rock-salt baria
functional: PET-OMAD-S (machine-learned potential)
unit cell volume (Z = 4): 167.3 Å³
volume per atom: 20.91 Å³